DFT results

AuCa8Pd2 [Cm, No. 8] | r²SCAN | ωp: 2.56 eV | Fermi velocity vF (rms): 3.56 ×10⁵ m/s | product of electrical resistivity ρ and carrier mean free path λ: 28.3 ×10⁻¹⁶ Ω m² | minimum plasma frequency: 2.55 eV | maximum plasma frequency: 2.58 eV | ρλ along the most favorable axis: 27.6 ×10⁻¹⁶ Ω m²